{"compound": "glassy Te-In-Ge (20 at.% In and 17 at.% Ge, balance Te)", "method": "r²SCAN+rVV10", "remark": "a learned potential made the glass", "density ρ [g/cm³]": 5.65}
{"compound": "hexagonal Mn3CoO8", "space_group": "P6_3mc", "method": "r²SCAN+U", "bulk modulus B [GPa]": 158}
{"compound": "tetragonal MnAg2SiS4", "space_group": "I-42m", "method": "PBEsol+DMFT", "long-time d-shell moment in the paramagnet (maximum over sites) [μ_B]": 4.803, "largest instantaneous d-shell magnetic moment [μ_B]": 4.824}
{"compound": "monoclinic Zn6Se5O", "space_group": "Pm", "method": "SevenNet-0 (machine-learned potential)", "E_form [eV per atom]": -0.75}